Calculated properties

compound	space group	case	method	E_form [eV/atom]	experiment
ZnGeAs1.25P0.75	I-42d	random alloy	r²SCAN	-0.25	-
AuAg5Sn6	P-3m1	-	DFT-LDA	-0.07	-
Sr2ZnCd3Sn2Si2	C2	-	SG4	-0.28	-
Hf4Cu2AsP	Pm	-	r²SCAN	-0.78	-
LiGaV4O8	I-4	-	r2SCAN+U	-2.46	-
Tl2HfSi2O7	P21/m	-	r²SCAN	-2.71	-
BaAu2SnTe4	I222	-	rev-vdW-DF2	-0.54	-
NaK2TlBr4	Cmmm	-	r²SCAN	-1.76	-
LaPd2O4	I41/a	-	r²SCAN	-1.77	-
Sr5Pd	P4/mmm	-	GGA-PBEsol	-0.15	-
KY(CO3)2	C2/c	-	r²SCAN	-2.32	-
CuAl2-type Mo2B	-	-	r²SCAN	-0.33	formation enthalpy = -106.8 kJ/mol (tetragonal)
Ag2MgBr4	I-42m	-	r2SCAN+rVV10	-0.90	-
FeSn2Ge	P-3m1	-	r²SCAN	0.05	-
wolframite-type MnMoO4	P2/c	-	DFT-LDA	-2.14	MnMoO4 (monoclinic, C2/m): formation enthalpy = -1191.6 kJ/mol (298 K)
ScNbB4	Immm	-	r²SCAN	-0.95	-